Simulation summary

a learned potential, on a structure that the potential relaxed and DFT didn't run on Rb2Y2SbTe2 in No. 166 finished: MLIP-relaxed volume (no DFT relaxation) = 39.53 Å³ per atom, formation energy from a machine-learning potential on its own relaxed structure without DFT relaxation = -1.297 eV atom⁻¹, ΔE_MLIP vs. competing phases (MLIP-relaxed, not DFT-relaxed) = 61 meV atom⁻¹
a learned potential, on a structure that the potential relaxed and DFT didn't run on HfOH in No. 189 finished: MLIP-relaxed volume (no DFT relaxation) = 8.89 Å³ per atom, formation energy from a machine-learning potential on its own relaxed structure without DFT relaxation = -1.781 eV atom⁻¹, ΔE_MLIP vs. competing phases (MLIP-relaxed, not DFT-relaxed) = 436 meV atom⁻¹
a learned potential, on a structure that the potential relaxed and DFT didn't run on MgGa2As2Te2Se2 in R-3m finished: MLIP-relaxed volume (no DFT relaxation) = 25.21 Å³ per atom, formation energy from a machine-learning potential on its own relaxed structure without DFT relaxation = -0.469 eV atom⁻¹, ΔE_MLIP vs. competing phases (MLIP-relaxed, not DFT-relaxed) = 163 meV atom⁻¹